{"formula": "CrB3S6", "sg": "No. 176", "xc": "r²SCAN", "net magnetic moment [μB per atom]": 0.00}
{"formula": "K2Na6Ni3Ga4", "sg": "No. 12", "xc": "r2SCAN+rVV10", "net magnetic moment [μB per atom]": 0.00}
{"formula": "La2GeI2", "sg": "No. 194", "xc": "r2SCAN+rVV10", "net magnetic moment [μB per atom]": 0.00}
{"formula": "HgHfF6", "sg": "P-6", "xc": "r²SCAN", "net magnetic moment [μB per atom]": 0.00}